DFT results

crystal  symmetry  functional  Drude plasma frequency [eV]  vF,rms [×10⁵ m/s]  product of resistivity and mean free path [×10⁻¹⁶ Ω m²]  lowest plasma frequency ωp [eV]  maximum plasma energy ħω_p [eV]  figure of merit ρλ along the optimal transport axis [×10⁻¹⁶ Ω m²]
IrMoZn  #99  r2SCAN  5.26  6.24  12.2  3.42  5.97  9.33
Ga2InPd8  #71  r2SCAN  4.92  6.83  14.7  4.65  5.07  13.6
TiZnGaAl  Pmmm  r2SCAN  5.22  7.46  14.4  5.11  5.39  13.9
Nb6RhZn  #139  r2SCAN  3.64  3.38  14.3  3.02  3.92  12.8
ZrNiAl  P-62m  r2SCAN  2.84  3.94  24.7  1.12  4.66  9.40
In3Pt2Zr3  #189  r2SCAN  3.11  3.94  22.1  2.31  4.28  13.2
In2La6Sc  #12  r2SCAN  1.74  2.18  38.6  1.39  2.18  27.3
YCo4Sn4Ge2  I-42m  r2SCAN  3.16  4.04  21.0  2.70  3.37  18.9
LaYPSe  R3m  r²SCAN+rVV10  4.28  7.03  19.5  3.90  4.45  18.2
AgAuBa6Rh  #163  r2SCAN  2.04  3.53  44.0  2.02  2.10  39.9
BHoNi4  #191  r2SCAN  3.65  4.14  16.0  2.81  4.93  9.17
Au2Pt2Sr5  #64  r2SCAN  2.09  3.34  41.6  2.03  2.20  39.8
Mo2RuV3  #65  r2SCAN  5.66  5.75  9.33  5.63  5.68  9.17
AlPdY2  #123  r2SCAN  3.65  4.90  19.3  3.23  3.85  18.5
Nb6Sn6Y  #191  r2SCAN  2.17  4.66  51.6  1.89  2.30  46.5
PtSrZn2  #63  r2SCAN  4.41  6.00  17.6  2.86  5.29  14.3